Q: What does DFT-r2SCAN give for hexagonal Nd3CuGeS7 (space group P63) (T/K = 600)?
A: The lattice thermal conductivity (a) is 1.2 W/(m K), the lattice thermal conductivity (b) is 1.2 W/(m K) and the lattice thermal conductivity (c) is 1.5 W/(m K).

Q: What does DFT-r2SCAN give for Y3Mg3Pd2Pt (space group P-62m)?
A: The absorption of a small sphere in water (400 to 700 nm) is 27 μm²/μm³ and the absorption of a small sphere in water (700 to 1350 nm) is 5.8 μm²/μm³.

Task: estimate the r2SCAN+rVV10 result for trigonal Pt2InTe3 (space group P-3m1).
Answer: colour CIELAB (L*) 80, colour CIELAB (a*) -1, colour CIELAB (b*) 0.00 and colour CIELAB (C*) 1

Task: estimate the DFT-r2SCAN result for Pd3SnSb2 (space group P21/m).
Answer: mean Bader basin volume (Pd) 18.8 Å³, mean Bader basin volume (Sn) 21.2 Å³ and mean Bader basin volume (Sb) 22.3 Å³

Q: What does r2SCAN+rVV10 give for C8H12Cl2N4Zn (space group P-1)?
A: The energy above hull is 189 meV/atom, the cohesive energy is 4.43 eV/atom and the density is 1.82 g/cm³.

Q: What does DFT-r2SCAN give for YZrZn2 (space group P4/mmm)?
A: The hydrostatic bulk modulus is 81.7 GPa.

Task: estimate the r2SCAN shifted to the HSE06 gap result for trigonal LaPdCrO6 (space group P-31c).
Answer: refractive index at long wavelengths 2.62, electronic permittivity 6.88, refractive index at 589 nm 3.19, birefringence at long wavelengths 0.256, birefringence at 589 nm 0.276 and onset of direct absorption at 1 per μm 2.05 eV

Task: estimate the DFT-r2SCAN result for cubic Rb4NaHg3F12 (space group Im-3m).
Answer: mean Bader charge (Rb) 0.92 e, mean Bader charge (Na) 0.91 e, mean Bader charge (Hg) 1.40 e and mean Bader charge (F) -0.73 e

Task: estimate the DFT-r2SCAN result for tetragonal Cu2PtIn (space group I4/mmm).
Answer: computed band gap 0.00 eV

Q: What does r2SCAN+U give for Ba2NiPtO6 (space group P-3m1)?
A: The mean Bader charge (Ba) is 1.65 e, the mean Bader charge (Ni) is 1.46 e, the mean Bader charge (Pt) is 1.48 e and the mean Bader charge (O) is -1.04 e.

Task: estimate the r2SCAN+rVV10 result for Tl2PoBr6 (space group P21/c).
Answer: mean Bader charge (Tl) 0.72 e, mean Bader charge (Po) 1.64 e and mean Bader charge (Br) -0.51 e

Q: What does r2SCAN+U+rVV10 give for tetragonal Sr2FeO3Br (space group P4/nmm)?
A: The isochoric specific heat at 298 K is 0.419 J/(g K).